Crystal & Space group & System & Functional & Remark & Result \\
\hline
BaGaSbO5 & C2/c, #15 & p-type conduction & r2SCAN with spin–orbit coupling & - & absolute Seebeck coefficient S(T = 300 K) at doping level N = 1e+18 cm⁻³ 712 μV K⁻¹; absolute Seebeck coefficient S(T = 300 K) at doping level N = 1e+19 cm⁻³ 514 μV K⁻¹; absolute Seebeck coefficient S(T = 300 K) at doping level N = 1e+20 cm⁻³ 316 μV K⁻¹; absolute Seebeck coefficient S(T = 300 K) at doping level N = 1e+21 cm⁻³ 127 μV K⁻¹ \\
film of BeTe(110) on AlGaAs2(100) [zincblende (110)] & - & - & HSE06 & not checked against measurements & valence band lineup (BeTe measured from AlGaAs2) 0.00 eV; conduction band lineup (BeTe measured from AlGaAs2) 0.62 eV \\
Hf6CN5 & Cmmm & (010) surface, 13.6 Å film & PBEsol & - & calculated energy gap 0.00 eV \\
LiNiPt2O6 & C2/m, #12 & - & r2SCAN+U & - & electron DOS effective mass 3.8 m0; CB effective density of states at room temperature 1.9e+20 cm⁻³; gap to the next-higher conduction band in the same spin channel 1.75 eV; m_h* 3.6 m0; hole DOS effective mass 6.3 m0; VB effective density of states at room temperature 3.9e+20 cm⁻³ \\
Zr8Cu & I4/mmm & - & r²SCAN & - & interstitial electron count per f.u. 0.06 \\
Cs2ZrSe3 & Cmcm, #63 & - & HSE06 & - & calculated minimum direct band gap 2.228 eV \\
Mg6Al7 & R-3m, #166 & - & r²SCAN & - & electron-phonon coupling parameter λ_ep 0.39; percentage of the electron-phonon coupling constant λ from the three lowest branches 18 %; superconducting critical temperature T_c 0.29 K; anisotropic superconducting transition temperature 0.29 K; T_c^McMillan 0.35 K; superconducting transition temperature from the Allen–Dynes formula 0.36 K \\
La7Pt5In6Ge3 & P-6, #174 & - & r²SCAN & - & V/N 24.6 Å^3/atom \\
CaCu3Ga2Ru2O12 & Pn-3 & - & r²SCAN & - & NN Cu–O separation 1.93 Å; NN Ru–O separation 1.95 Å; NN Ga–O separation 1.97 Å; NN Ca–O separation 2.60 Å \\
C4H6O7Sr & P21 & (001) surface, ending in H (out of HO) over half a plane of O, H, Sr, half a plane of O, O (out of HO) and O, from the bulk band edges & HSE06 & - & CBM depth below vacuum 0.11 eV \\
Hf2PtNiGe2 & P-4m2, #115 & - & BLYP & - & V/N 19.1 Å^3/atom \\
BiAlO3 & Pcca, #54 & - & PBEsol & - & modulus of rigidity (Hill average) 49.31 GPa; Young's modulus (Voigt–Reuss–Hill average) 126.3 GPa; ν_H 0.281; longitudinal wave velocity of the polycrystalline aggregate 4.765 km/s; polycrystalline shear wave velocity 2.631 km/s \\
zinc-blende InAs & F-43m & holes & r2SCAN with spin–orbit coupling & The undoped crystal's own electrons and holes change the coefficient by 10 μV/K or more up to 10¹⁹ per cm³ at 300 K, up to 10¹⁹ at 600 K and up to 10²⁰ at 900 K, and the second set's often at heavier doping and lower temperature too. Those values, of which some even have their sign reversed, hang on the gap, and on giving electrons and holes the same relaxation time. r2SCAN usually makes a gap too narrow. HSE06 gives these bands a gap of 0.32 eV & absolute Seebeck coefficient S(T = 300 K) at doping level N = 1e+18 cm⁻³ 68 μV K⁻¹; absolute Seebeck coefficient S(T = 300 K) at doping level N = 1e+19 cm⁻³ 240 μV K⁻¹; absolute Seebeck coefficient S(T = 300 K) at doping level N = 1e+20 cm⁻³ 102 μV K⁻¹; absolute Seebeck coefficient S(T = 300 K) at doping level N = 1e+21 cm⁻³ 41 μV K⁻¹ \\
Na2PbCd3O6 & P3_112, #151 & - & HSE06 & - & calculated energy gap 1.80 eV \\
Ra2MgMoO6 & Fm-3m, #225 & 300 K & r²SCAN & - & ω at 50% κ_ph accumulation (100 nm grains) 70 cm-1; ω at 90% κ_ph accumulation (100 nm grains) 314 cm-1 \\
Cs2MgBr4 & I4/mmm & - & HISS & - & calculated energy gap 5.54 eV \\